Simulation summary

BaV₂CoO₈ (P-3, no. 147), (11-20) slab, slab thickness = 7.7 Å / HSE / magnetic moment 0.2 μB per atom
LiHgUCl6 (P312) / r2SCAN+rVV10 / magnetic moment 0.0 μB per atom
Pa₂CrSi₂ (C2/m, no. 12) / r²SCAN / magnetic moment 0.0 μB per atom
Ti₃SnC (Cmcm, no. 63) / r²SCAN / magnetic moment 0.0 μB per atom
NpH₂Br₈ (C2/m, no. 12) / r2SCAN+rVV10 / magnetic moment 0.0 μB per atom
CaLuF₅ (C2/c, no. 15) / r²SCAN / magnetic moment 0.0 μB per atom
CrPt₅ (P4/mmm, no. 123) / r2SCAN+rVV10 / magnetic moment 0.4 μB per atom
PuNiAs (P6₃/mmc, no. 194) / r²SCAN / magnetic moment 1.7 μB per atom
HfPd2Co (P4/mmm) / DFT-LDA / magnetic moment 0.2 μB per atom
Tl₂InVF₆ (P-1, no. 2) / r2SCAN+U / magnetic moment 0.2 μB per atom
Ba₃AgSn₃ (C2/m, no. 12) / r2SCAN+rVV10 / magnetic moment 0.0 μB per atom
LiLa₂FeO₆ (R-3, no. 148), -1% (11-20) biaxial strain / HSEsol (remark: not the ground state) / magnetic moment 0.3 μB per atom
CaMn₄Al₈ (I4/mmm, no. 139) / GGA-PBEsol / magnetic moment 0.0 μB per atom
FePdAl₂ (P4/mmm, no. 123), (1 1 0) slab, slab thickness = 6.2 Å / GGA-PBEsol / magnetic moment 0.4 μB per atom
Sr₆AlFeO₂ (Fm-3m, no. 225), -1.5% uniaxial deformation along [111] / PBEsol+SOC / magnetic moment 0.2 μB per atom
Ag₂P₂O₇ (C2/m, no. 12) / r²SCAN / magnetic moment 0.0 μB per atom
IrF₄ (Fdd2, no. 43), +1% (100) biaxial strain / r²SCAN / magnetic moment 0.2 μB per atom
MnFe₃Co (Cm, no. 8), (0 1 0) slab, slab thickness = 5.9 Å / GGA-PBEsol / magnetic moment 2.1 μB per atom
Na₂Ni₅Ge₄O₁₄ (P-1, no. 2) / r²SCAN / magnetic moment 0.1 μB per atom
hexagonal Rb3Bi (P63/mmc) / optB86b-vdW / magnetic moment 0.0 μB per atom
HfTa₂Sn₃ (Fmmm, no. 69) / r²SCAN / magnetic moment 0.0 μB per atom
Y₃Sc₂ (R-3m, no. 166) / r²SCAN / magnetic moment 0.0 μB per atom
Sr₂VO₄ (Pna2₁, no. 33) / r2SCAN+U / magnetic moment 0.0 μB per atom
NdScCl₃ (C2/m, no. 12) / r2SCAN+rVV10 (remark: 4f moments left out) / magnetic moment 0.0 μB per atom